Formula  Symmetry  Method  Computed absorption onset energy minus bandgap [eV]  Optical absorption edge at 10 μm⁻¹ (direct transitions only) [eV]  Direct absorption coefficient at 589 nm [per μm]  Maximum theoretical PV efficiency for a 0.5-micrometer-thick absorber (direct absorption only) [%]
enargite (Cu$_{3}$AsS$_{4}$)  -  r2SCAN shifted to the HSE06 gap  0.03  1.52  21  30.1
Rb$_{3}$LaAc$_{2}$Te$_{6}$  C2/m  r2SCAN+rVV10 shifted to the HSE06 gap  0.42  2.98  0.00  5.3
Sb$_{2}$AsP  Cm  r2SCAN+rVV10 shifted to the HSE06 gap  0.22  1.58  27  8.2
Sr$_{2}$GdOsO$_{6}$  C2/m  r2SCAN shifted to the HSE06 gap  0.71  2.99  0.00  5.8
Cd$_{3}$Tl$_{2}$Sb$_{3}$  C2/m  r2SCAN shifted to the HSE06 gap + spin-orbit coupling  0.25  0.88  65  1.9
Sr$_{2}$AcNpN$_{4}$  P2/m  r2SCAN shifted to the HSE06 gap  0.02  1.95  11  31.9
K$_{3}$LiCe$_{2}$S$_{6}$  C2/m  r2SCAN+rVV10 shifted to the HSE06 gap  0.13  2.70  0.00  10.0
ThSe$_{2}$Br$_{2}$  C2/m  r2SCAN+rVV10 shifted to the HSE06 gap  0.51  4.05  0.00  8.0
V$_{4}$O$_{3}$F$_{9}$  P1  r2SCAN+U shifted to the HSE06 gap  0.52  2.97  0.00  9.7
HgMnBr$_{5}$  P$\bar{1}$  r2SCAN+U+rVV10 shifted to the HSE06 gap  0.28  1.56  18  24.8
Ti9O17  P-1  r2SCAN+U shifted to the HSE06 gap  0.03  1.57  8.8  31.0
Bi$_{2}$CuMnO$_{6}$  C2  r2SCAN+U shifted to the HSE06 gap  0.34  2.76  0.00  12.8